First-principles data

When C2H8CoMoN2O4 (P21/c) is calculated with r2SCAN+rVV10, the N 2p electron count per atom (filled states) is 4.1, the N 2p-band center vs. VBM (occupied states) is -6.32 eV, the H 1s electron count per atom (filled states) is 0.6, the H 1s-band center vs. VBM (occupied states) is -7.04 eV, the Co 3d electron count per atom (filled states) is 7.2 and the Co 3d-band center vs. VBM (occupied states) is -1.99 eV.
When alpha-KrF2 (I4/mmm) is calculated with r2SCAN+rVV10, the Kr 4p electron count per atom (filled states) is 4.8, the Kr 4p-band center vs. VBM (occupied states) is -3.33 eV, the F 2p electron count per atom (filled states) is 5.4 and the F 2p-band center vs. VBM (occupied states) is -1.58 eV.
When HfBe2 (P6/mmm) is calculated with r²SCAN, the Hf 5d electron count per atom (filled states) is 2.8 and the normalized first moment of the occupied Hf 5d projected density of states about E_F is -1.77 eV.
We ran r²SCAN on SrPt2Be2 (Fddd) and found that its Pt 5d electron count per atom (filled states) is 9.0 and its normalized first moment of the occupied Pt 5d projected density of states about E_F is -3.91 eV.
We ran r²SCAN on BaMg2Ga (Cmcm) and found that its Ba 5p electron count per atom (filled states) is 6.0, its normalized first moment of the occupied Ba 5p projected density of states about E_F is -13.94 eV, its Ga 4s electron count per atom (filled states) is 1.7, its normalized first moment of the occupied Ga 4s projected density of states about E_F is -6.03 eV, its Ga 4p electron count per atom (filled states) is 3.8 and its normalized first moment of the occupied Ga 4p projected density of states about E_F is -1.63 eV.
We ran r2SCAN+rVV10 on C12H10ClFN2O2 (P-1) and found that its C 2p electron count per atom (filled states) is 2.6, its C 2p-band center vs. VBM (occupied states) is -5.20 eV, its H 1s electron count per atom (filled states) is 0.6, its H 1s-band center vs. VBM (occupied states) is -6.37 eV, its O 2p electron count per atom (filled states) is 4.8 and its O 2p-band center vs. VBM (occupied states) is -3.76 eV.
We ran r²SCAN on Y2Zr3Ir2 (C2/m) and found that its Y 4d electron count per atom (filled states) is 2.0, its normalized first moment of the occupied Y 4d projected density of states about E_F is -1.69 eV, its Zr 4d electron count per atom (filled states) is 3.0, its normalized first moment of the occupied Zr 4d projected density of states about E_F is -2.14 eV, its Ir 5d electron count per atom (filled states) is 8.0 and its normalized first moment of the occupied Ir 5d projected density of states about E_F is -3.27 eV.
When La3MgAl (Cmcm) is calculated with r²SCAN, the La 5d electron count per atom (filled states) is 2.4, the normalized first moment of the occupied La 5d projected density of states about E_F is -1.23 eV, the La 4f electron count per atom (filled states) is 0.1, the normalized first moment of the occupied La 4f projected density of states about E_F is -0.74 eV, the Al 3p electron count per atom (filled states) is 2.2 and the normalized first moment of the occupied Al 3p projected density of states about E_F is -1.36 eV.